First-principles data

When iridium tetrafluoride (Cmce, #64) is calculated with HSE, the size of the largest magnetic moment inside any iridium atomic sphere is 0.47 μB and the size of the largest magnetic moment inside any fluorine atomic sphere is 0.13 μB.

We ran r²SCAN on CaCu2F6 (C2/m) and found that its B_0 is 56 GPa.

We ran r²SCAN on Mg14 Ni1 Zn1 (P-6m2, #187) and found that its plasma frequency is 5.28 eV, its v_F,rms is 8.13 ×10⁵ m/s, its resistivity–mean free path product (ρλ) is 15.1 ×10⁻¹⁶ Ω m², its smallest principal plasma frequency is 5.28 eV, its largest intraband plasma frequency is 5.29 eV and its ρ_0λ along the best axis is 15.1 ×10⁻¹⁶ Ω m².

When Mn1 Pt1 Sb1 (F-43m, #216) is calculated with r²SCAN, the calculated electronic band gap is 0.00 eV.

We ran r²SCAN on Ge1 La2 Ni1 Pt6 (C2/m, #12) and found that its lanthanum 5d density of states at the Fermi energy per eV per lanthanum atom is 0.22, its lanthanum 4f density of states at the Fermi energy per eV per lanthanum atom is 0.035, its nickel 3d density of states at the Fermi energy per eV per nickel atom is 0.85, its platinum 5d density of states at the Fermi energy per eV per platinum atom is 0.23, its germanium 4s density of states at the Fermi energy per eV per germanium atom is 0.028 and its germanium 4p density of states at the Fermi energy per eV per germanium atom is 0.34.

We ran r²SCAN on Ca5CAs2 (P212121) and found that its mean atomic volume is 26.1 Å^3/atom.

We ran r²SCAN on Ag2 Ca3 Sn4 (C2/m, #12) and found that its single-crystal elastic constant C11 is 63.6 GPa, its single-crystal elastic constant C12 is 47.9 GPa, its single-crystal elastic constant C13 is 28.7 GPa, its single-crystal elastic constant C22 is 93.7 GPa, its single-crystal elastic constant C23 is 21.1 GPa and its single-crystal elastic constant C33 is 100 GPa.

We ran r²SCAN on Ti2Nb2C3 (C2/m) and found that its enthalpy of formation is -0.81 eV per atom.

We ran r²SCAN on a v_Sr⁰ center in As1 Cr1 Fe1 O3 Sr2 (P4/nmm, #129) (2c position, (x, y, z) = (0.25, 0.25, 0.2), strontium-rich environment) and found that its formation energy without structural relaxation is 5.31 eV and its change in net magnetisation is 0.1 μB.

When the (112) surface of CaIr2Ga2 (P4/nmm) is calculated with RPBE, the RPBE E_ad(CO) is -1.951 eV.

When ordered IrGa0.5Al0.5 (Fm-3m, #225) is calculated with r²SCAN, the electronic density of states at the Fermi level N(E_F) is 0.24 per eV per atom.

We ran r²SCAN on the (102) surface of Zr6ON2 (Pnnm) and found that its electron work function is 2.89 eV.

When In4Sn5 (C2/m) is calculated with r²SCAN, the single-crystal elastic constant C46 is -0.5 GPa.

When BiCu2Te2 (P63/mmc) is calculated with r2SCAN+rVV10, the electronic density of states at the Fermi level N(E_F) is 0.32 per eV per atom.

We ran r2SCAN+U shifted to the HSE06 gap on Li1 Mn4 O8 (P212121, #19) and found that its refractive index n (λ → ∞) is 2.33, its high-frequency dielectric constant is 5.41, its real refractive index (589 nm) is 2.47, its double refraction at long wavelengths is 0.090, its Δn(589 nm) is 0.098 and its lowest photon energy with direct absorption coefficient α_dir ≥ 1 μm⁻¹ is 2.64 eV.

When the (10-10) face of Co3 Ga1 Ge2 (P6/mmm, #191) (terminated by CoGa over Ge) is calculated with r²SCAN, the electron work function is 4.47 eV.

We ran Boltzmann equation in r2SCAN+rVV10 on MgZn3O4 (Pmn21) (temperature: 300) and found that its r²SCAN+rVV10 κ_l,avg at T = 300 K is 26.7 W/mK, its lattice thermal conductivity along the least conductive direction at 300 K (BTE, r2SCAN) is 24.86 W/mK, its max/min LTC anisotropy at 300 K (DFT-r2SCAN + BTE) is 1.22, its mean phonon Γ/ω at 300 K (r2SCAN BTE) is 1.00 % and its off-diagonal fraction κ_OD/κ_L at 300 K (BTE, r2SCAN) is 1.00 %.

We ran HSE on ZnS (P3m1) and found that its calculated electronic band gap is 3.38 eV. Experiment gives ZnS (sphalerite, F-43m) a band gap of 3.54 eV (298 K).

We ran r2SCAN+rVV10 on the (0 1 1) face of As1 Au1 Se1 Th3 (Imm2, #44) and found that its surface energy γ is 1.40 J m-2.

We ran r2SCAN+rVV10 on Br5 Cs3 I2 Sn2 (I4/mmm, #139) and found that its calculated electronic band gap is 1.05 eV.

We ran HSE on the (10-2) surface of CaTi2F10 (C2) (ending in F over F and CaTi2F6, from the bulk band edges) and found that its E_vac − E_CBM is 4.79 eV.

We ran GGA-PBEsol on Cd1 Mg2 S4 Sn1 (C2/m, #12) and found that its calculated density is 4.308 g/cm³, its mean nearest-neighbour distance is 2.640 Å, its a is 12.77 Å, its length of lattice vector b is 3.806 Å, its unit-cell parameter c is 6.569 Å and its conventional unit cell angle β is 99.86 °.

When Ba2 Ga1 O5 Y1 (P21/c, #14) is calculated with r²SCAN, the EFG V_zz (Y) is 9.41 ×10²¹ V/m², the Y-site field-gradient asymmetry parameter is 0.28, the EFG V_zz (Ga) is -3.39 ×10²¹ V/m², the Ga-site field-gradient asymmetry parameter is 0.71, the Ga quadrupolar coupling magnitude is 14.0 MHz and the maximum gallium nuclear quadrupole resonance (NQR) frequency is 7.58 MHz.

We ran r²SCAN on Ag1 Au1 Ba4 O6 (Cmcm, #63) and found that its n(O 2p) per atom summed over filled states is 5.3 and its DOS-weighted average of E − E_VBM over occupied O 2p states is -1.97 eV.